When orthorhombic Pb2Te3O8 (Cmcm, no. 63) is calculated with r²SCAN, the cell volume V is 2657 Å³ and the number of atoms in the cell is 156.

We ran GGA-PBEsol on monoclinic SnHf2SiO8 (P2, no. 3) and found that its unit cell volume is 130.4 Å³ and its number of formula units Z is 1.

When tetragonal Ca2Ag3AuIn2 (P-4m2, no. 115) is calculated with GGA-PBEsol, the cell volume is 165.6 Å³ and the number of atoms in the cell is 8.

When tetragonal Ca2BiNbO6 (I4/m, no. 87) is calculated with GGA-PBEsol, the unit cell volume is 278.2 Å³ and the number of formula units Z is 2.

When Tl2O2ClBr (Pmm2) is calculated with SevenNet-0+D3(BJ) (machine-learned potential), the conventional cell volume is 140.4 Å³ and the number of atoms in the cell is 6.

When CaOs2Si2 (I4/mmm) is calculated with r²SCAN, the unit cell volume is 169.6 Å³ and the number of formula units Z is 2.

We ran r2SCANh on Ti2InC (P63/mmc) and found that its unit cell volume (Z = 2) is 119.1 Å³ and its volume per atom is 14.89 Å³.

We ran MACE-MPA-0 (machine-learned potential) on CdHfO3 (R3c) and found that its volume of the unit cell (hexagonal axes, 30 atoms) is 390.9 Å³.

When tetragonal Nb5Pd4As4 (I4/m, no. 87) is calculated with r²SCAN, the cell volume V (Z = 2) is 420.7 Å³.

We ran r²SCAN on tetragonal Ti5GaSi2 (I4/mcm, no. 140) and found that its unit cell volume (32 atoms) is 504.0 Å³ and its volume per atom is 15.75 Å³.

We ran PET-MAD-S 1.6 (machine-learned potential) on tetragonal ordered Cd0.25Hg0.75Te (P-4m2, no. 115) and found that its volume of the unit cell is 283.6 Å³ and its number of atoms in the cell is 8.

When Al5P2As2Sb (R3m) is calculated with HSE, the cell volume V (hexagonal axes) is 692.9 Å³, the number of formula units Z is 3 and the volume per atom is 23.10 Å³.